## trigonal BaBeAsH in P3m1, No. 156
MACE-MPA-0 (machine-learned potential) results
unit cell volume: 75.18 Å³
number of formula units Z: 1

## monoclinic Ti(PO₄)F in C2/c, No. 15
DFT-r2SCAN results
unit cell volume (Z = 4): 335.2 Å³

## cubic Hf₃N₄ (trihafnium tetranitride) in I4̄3d, No. 220
DFT-PBE results
unit cell volume: 430.2 Å³
number of atoms in the cell: 28

## orthorhombic YAu in Cmcm, No. 63
DFT-r2SCAN results
unit cell volume (Z = 4): 190.3 Å³
volume per atom: 23.79 Å³

## KCuGaF6 in P-421m
HSE06+D3 results
unit cell volume (18 atoms): 244.6 Å³

## rhombohedral NaBiCuTaO₆ in R3, No. 146
DFT-HSE06 results
unit cell volume (hexagonal axes, Z = 3): 359.1 Å³

## trigonal ZrSn₃S₅Te₃ in P3m1, No. 156
rev-vdW-DF2 results
unit cell volume: 313.9 Å³
number of atoms in the cell: 12
volume per atom: 26.16 Å³

## CuAl2-type Ta₂Ni
DFT-r2SCAN results
unit cell volume (Z = 4): 185.4 Å³